{"compound": "SrZnF4", "space_group": "I4_1/a", "method": "r²SCAN", "mean on site force constant (Sr) [N/m]": 141, "mean on site force constant (Zn) [N/m]": 199, "mean on site force constant (F) [N/m]": 99}